Simulation summary

Calculations on Bi3Ti7 in #12 with DFT (r2SCAN) yield a free-carrier plasma frequency of 1.58 eV, an rms electron group velocity at EF of 1.64 ×10⁵ m/s, a product of electrical resistivity ρ and carrier mean free path λ of 34.9 ×10⁻¹⁶ Ω m², a lowest plasma frequency ωp of 1.44 eV, a ħω_p (max) of 1.72 eV and a ρλ along the most favorable axis of 30.3 ×10⁻¹⁶ Ω m². With DFT (r2SCAN), we obtain for Zn2Ni2La3Si4 in #71 a free-carrier plasma frequency of 3.20 eV, an rms electron group velocity at EF of 3.71 ×10⁵ m/s, a product of electrical resistivity ρ and carrier mean free path λ of 20.1 ×10⁻¹⁶ Ω m², a lowest plasma frequency ωp of 2.61 eV, a ħω_p (max) of 3.74 eV and a ρλ along the most favorable axis of 14.8 ×10⁻¹⁶ Ω m². Calculations on Mg6PdGa in I4/mmm with DFT (r2SCAN) yield a free-carrier plasma frequency of 6.30 eV, an rms electron group velocity at EF of 10.3 ×10⁵ m/s, a product of electrical resistivity ρ and carrier mean free path λ of 13.2 ×10⁻¹⁶ Ω m², a lowest plasma frequency ωp of 5.71 eV, a ħω_p (max) of 6.57 eV and a ρλ along the most favorable axis of 12.2 ×10⁻¹⁶ Ω m². Calculations on Bi2IrMg6 in #71 with r2SCAN+rVV10 yield a free-carrier plasma frequency of 3.04 eV, an rms electron group velocity at EF of 5.34 ×10⁵ m/s, a product of electrical resistivity ρ and carrier mean free path λ of 31.4 ×10⁻¹⁶ Ω m², a lowest plasma frequency ωp of 2.73 eV, a ħω_p (max) of 3.27 eV and a ρλ along the most favorable axis of 27.9 ×10⁻¹⁶ Ω m². With DFT (r2SCAN), we obtain for Al8CuIr2 in #71 a free-carrier plasma frequency of 3.31 eV, an rms electron group velocity at EF of 5.92 ×10⁵ m/s, a product of electrical resistivity ρ and carrier mean free path λ of 28.7 ×10⁻¹⁶ Ω m², a lowest plasma frequency ωp of 2.55 eV, a ħω_p (max) of 4.43 eV and a ρλ along the most favorable axis of 17.0 ×10⁻¹⁶ Ω m². Calculations on Au2RhCa8 in #12 with DFT (r2SCAN) yield a free-carrier plasma frequency of 2.93 eV, an rms electron group velocity at EF of 3.87 ×10⁵ m/s, a product of electrical resistivity ρ and carrier mean free path λ of 24.3 ×10⁻¹⁶ Ω m², a lowest plasma frequency ωp of 2.65 eV, a ħω_p (max) of 3.39 eV and a ρλ along the most favorable axis of 19.1 ×10⁻¹⁶ Ω m². With DFT (r2SCAN), we obtain for Zn5Rh6Zr in #65 a free-carrier plasma frequency of 4.51 eV, an rms electron group velocity at EF of 5.46 ×10⁵ m/s, a product of electrical resistivity ρ and carrier mean free path λ of 13.7 ×10⁻¹⁶ Ω m², a lowest plasma frequency ωp of 3.98 eV, a ħω_p (max) of 5.19 eV and a ρλ along the most favorable axis of 10.8 ×10⁻¹⁶ Ω m². Calculations on Ir5MoMg2B2 in #127 with DFT (r2SCAN) yield a free-carrier plasma frequency of 3.67 eV, an rms electron group velocity at EF of 5.71 ×10⁵ m/s, a product of electrical resistivity ρ and carrier mean free path λ of 21.7 ×10⁻¹⁶ Ω m², a lowest plasma frequency ωp of 2.86 eV, a ħω_p (max) of 4.90 eV and a ρλ along the most favorable axis of 11.4 ×10⁻¹⁶ Ω m². With DFT (r2SCAN), we obtain for Ag3Zr2Sc3 in #71 a free-carrier plasma frequency of 3.34 eV, an rms electron group velocity at EF of 3.00 ×10⁵ m/s, a product of electrical resistivity ρ and carrier mean free path λ of 14.4 ×10⁻¹⁶ Ω m², a lowest plasma frequency ωp of 2.91 eV, a ħω_p (max) of 3.62 eV and a ρλ along the most favorable axis of 13.2 ×10⁻¹⁶ Ω m². With DFT (r2SCAN), we obtain for IrY3S2 in #139 a free-carrier plasma frequency of 4.10 eV, an rms electron group velocity at EF of 4.76 ×10⁵ m/s, a product of electrical resistivity ρ and carrier mean free path λ of 15.4 ×10⁻¹⁶ Ω m², a lowest plasma frequency ωp of 2.94 eV, a ħω_p (max) of 4.57 eV and a ρλ along the most favorable axis of 12.7 ×10⁻¹⁶ Ω m². Calculations on Bi12SbO20 in #197 with DFT (r2SCAN) yield a free-carrier plasma frequency of 1.47 eV, an rms electron group velocity at EF of 2.41 ×10⁵ m/s and a product of electrical resistivity ρ and carrier mean free path λ of 58.5 ×10⁻¹⁶ Ω m². Calculations on SnGa5Sr3Ba2 in #187 with DFT (r2SCAN) yield a free-carrier plasma frequency of 2.32 eV, an rms electron group velocity at EF of 5.59 ×10⁵ m/s, a product of electrical resistivity ρ and carrier mean free path λ of 53.3 ×10⁻¹⁶ Ω m², a lowest plasma frequency ωp of 1.53 eV, a ħω_p (max) of 2.63 eV and a ρλ along the most favorable axis of 43.4 ×10⁻¹⁶ Ω m². Calculations on Mg3Ca2 in #123 with DFT (r2SCAN) yield a free-carrier plasma frequency of 4.90 eV, an rms electron group velocity at EF of 6.21 ×10⁵ m/s, a product of electrical resistivity ρ and carrier mean free path λ of 14.4 ×10⁻¹⁶ Ω m², a lowest plasma frequency ωp of 4.89 eV, a ħω_p (max) of 4.90 eV and a ρλ along the most favorable axis of 14.1 ×10⁻¹⁶ Ω m². Calculations on Ir5La7 in #12 with DFT (r2SCAN) yield a free-carrier plasma frequency of 2.81 eV, an rms electron group velocity at EF of 3.80 ×10⁵ m/s, a product of electrical resistivity ρ and carrier mean free path λ of 25.7 ×10⁻¹⁶ Ω m², a lowest plasma frequency ωp of 2.61 eV, a ħω_p (max) of 3.13 eV and a ρλ along the most favorable axis of 21.8 ×10⁻¹⁶ Ω m². With DFT (r2SCAN), we obtain for Sc4RhZn3 in Pmmm a free-carrier plasma frequency of 4.31 eV, an rms electron group velocity at EF of 4.34 ×10⁵ m/s, a product of electrical resistivity ρ and carrier mean free path λ of 12.2 ×10⁻¹⁶ Ω m², a lowest plasma frequency ωp of 3.72 eV, a ħω_p (max) of 4.90 eV and a ρλ along the most favorable axis of 10.1 ×10⁻¹⁶ Ω m². Calculations on IrNiZr4 in #97 with DFT (r2SCAN) yield a free-carrier plasma frequency of 3.08 eV, an rms electron group velocity at EF of 2.45 ×10⁵ m/s, a product of electrical resistivity ρ and carrier mean free path λ of 13.7 ×10⁻¹⁶ Ω m², a lowest plasma frequency ωp of 2.86 eV, a ħω_p (max) of 3.19 eV and a ρλ along the most favorable axis of 12.7 ×10⁻¹⁶ Ω m². Calculations on URb2Sb3O12 in #166 with DFT (r2SCAN) yield a free-carrier plasma frequency of 0.89 eV, an rms electron group velocity at EF of 1.13 ×10⁵ m/s, a product of electrical resistivity ρ and carrier mean free path λ of 73.9 ×10⁻¹⁶ Ω m², a lowest plasma frequency ωp of 0.85 eV, a ħω_p (max) of 0.92 eV and a ρλ along the most favorable axis of 68.8 ×10⁻¹⁶ Ω m². Calculations on Ba2MgRh4Sn3 in P-4m2 with DFT (r2SCAN) yield a free-carrier plasma frequency of 3.41 eV, an rms electron group velocity at EF of 4.75 ×10⁵ m/s, a product of electrical resistivity ρ and carrier mean free path λ of 20.4 ×10⁻¹⁶ Ω m², a lowest plasma frequency ωp of 3.08 eV, a ħω_p (max) of 3.56 eV and a ρλ along the most favorable axis of 18.2 ×10⁻¹⁶ Ω m². Calculations on Au4Ca3Ba2 in #14 with DFT (r2SCAN) yield a free-carrier plasma frequency of 2.23 eV, an rms electron group velocity at EF of 3.16 ×10⁵ m/s, a product of electrical resistivity ρ and carrier mean free path λ of 33.5 ×10⁻¹⁶ Ω m², a lowest plasma frequency ωp of 2.08 eV, a ħω_p (max) of 2.43 eV and a ρλ along the most favorable axis of 28.2 ×10⁻¹⁶ Ω m². With r2SCAN+rVV10, we obtain for BiSnLa4O in #63 a free-carrier plasma frequency of 2.24 eV, an rms electron group velocity at EF of 3.18 ×10⁵ m/s, a product of electrical resistivity ρ and carrier mean free path λ of 32.8 ×10⁻¹⁶ Ω m², a lowest plasma frequency ωp of 1.70 eV, a ħω_p (max) of 2.59 eV and a ρλ along the most favorable axis of 25.0 ×10⁻¹⁶ Ω m². With DFT (r2SCAN), we obtain for ZnRhNi in #164 a free-carrier plasma frequency of 3.99 eV, an rms electron group velocity at EF of 4.33 ×10⁵ m/s, a product of electrical resistivity ρ and carrier mean free path λ of 18.0 ×10⁻¹⁶ Ω m², a lowest plasma frequency ωp of 3.82 eV, a ħω_p (max) of 4.32 eV and a ρλ along the most favorable axis of 18.0 ×10⁻¹⁶ Ω m². With DFT (r2SCAN), we obtain for In5Pd3Mg2 in #36 a free-carrier plasma frequency of 4.97 eV, an rms electron group velocity at EF of 7.41 ×10⁵ m/s, a product of electrical resistivity ρ and carrier mean free path λ of 15.9 ×10⁻¹⁶ Ω m², a lowest plasma frequency ωp of 3.74 eV, a ħω_p (max) of 6.13 eV and a ρλ along the most favorable axis of 11.4 ×10⁻¹⁶ Ω m². Calculations on Sc4CSb2N in #164 with DFT (r2SCAN) yield a free-carrier plasma frequency of 4.48 eV, an rms electron group velocity at EF of 4.97 ×10⁵ m/s, a product of electrical resistivity ρ and carrier mean free path λ of 14.5 ×10⁻¹⁶ Ω m², a lowest plasma frequency ωp of 1.77 eV, a ħω_p (max) of 5.34 eV and a ρλ along the most favorable axis of 10.6 ×10⁻¹⁶ Ω m². Calculations on PdHfSi in #62 with DFT (r2SCAN) yield a free-carrier plasma frequency of 1.05 eV, an rms electron group velocity at EF of 3.69 ×10⁵ m/s, a product of electrical resistivity ρ and carrier mean free path λ of 169 ×10⁻¹⁶ Ω m², a lowest plasma frequency ωp of 0.87 eV, a ħω_p (max) of 1.25 eV and a ρλ along the most favorable axis of 125 ×10⁻¹⁶ Ω m².